Calculated properties

Within r2SCAN+U, Cr1 Cs1 F3 [C2/c] is found to have a cell volume (20 atoms) of 391.6 Å³.
Au4 La5 Li2 Y1 [I4mm] was studied in MACE-MPA-0 (machine-learned potential), where its cell volume (24 atoms) equals 650.9 Å³ and its volume per atom equals 27.12 Å³.
Within DFT-PBEsol, La5YC3Se3 [Cm] is found to have a cell volume of 556.3 Å³ and a number of formula units Z of 2.
Within DFT-r2SCAN, Cu2 La1 Sn12 Sr1 [I4/mmm] is found to have a cell volume (32 atoms) of 889.7 Å³.
Within DFT-r2SCAN, Fe4Al3GaGe4 [I4mm] is found to have a cell volume of 338.5 Å³, a number of formula units Z of 2 and a volume per atom of 14.10 Å³.
trirutile MgBi2O6 was studied in r2SCAN+D3(BJ), where its cell volume (Z = 2) equals 226.7 Å³.
HoAl3 [Pm-3m] was studied in DFT-r2SCAN, where its cell volume equals 75.08 Å³, its number of atoms in the cell equals 4 and its volume per atom equals 18.77 Å³.
Al1 Ga1 Ge2 Sr2 [Pmm2] was studied in DFT-PBEsol, where its cell volume equals 146.9 Å³ and its number of formula units Z equals 1.
Within DFT-PBEsol, Cs2Y2S3Te [P3m1] is found to have a cell volume of 240.3 Å³ and a number of atoms in the cell of 8.
Within MACE-MPA-0 (machine-learned potential), Co1 Ni1 Si6 W1 [P3m1] is found to have a cell volume (Z = 1) of 124.9 Å³.
MgCd2Hg2Te5 [Imm2] was studied in DFT-r2SCAN, where its cell volume equals 701.0 Å³ and its number of atoms in the cell equals 20.
Cu1 Ga2 O6 P1 [C2] was studied in DFT-HSE06, where its cell volume equals 289.6 Å³, its number of atoms in the cell equals 20 and its volume per atom equals 14.48 Å³.
Within DFT-PBEsol, C36 TiCo2 [P63/mmc] is found to have a cell volume (24 atoms) of 281.8 Å³.
Ba1 Ga1 Ge1 [P-6m2] was studied in DFT-PBEsol, where its cell volume equals 80.54 Å³ and its number of atoms in the cell equals 3.
Within PET-OMAD-S (machine-learned potential), Ge5 Si3 Sn2 [R3m] is found to have a cell volume (hexagonal axes) of 719.6 Å³ and a number of formula units Z of 3.
Within DFT-r2SCAN, Hf4InAlC2 [P-6m2] is found to have a cell volume (8 atoms) of 136.5 Å³.